Simulation summary

| Compound | Space group | Method | Result |
|---|---|---|---|
| Ba4CaTiNb2O12 | No. 160 | r²SCAN | cell volume V (hexagonal axes) 859.8 Å³; number of formula units Z 3 |
| Ge2BiSb3Te2Se6 | Cm | PET-OMat-S (machine-learned potential) | cell volume V (28 atoms) 850.0 Å³ |
| Na4Pu3HfTe8 | No. 166 | r2SCAN+rVV10 | cell volume V (hexagonal axes, Z = 3) 1509 Å³ |
| B2 MgLa | Pm-3m | rVV10 | cell volume V (Z = 1) 62.08 Å³ |
| InGa2As3 | No. 119 | GGA-PBEsol | cell volume V 293.3 Å³; number of formula units Z 2 |
| C8H18BBr2NO2 | P-1 | r2SCAN+rVV10 | cell volume V 613.8 Å³; number of atoms in the cell 64; volume per atom 9.590 Å³ |
| W2MoO9 | No. 65 | GGA-PBE | cell volume V (24 atoms) 368.9 Å³ |
| TiNi4As2 | No. 136 | r²SCAN | cell volume V 177.2 Å³; number of formula units Z 2 |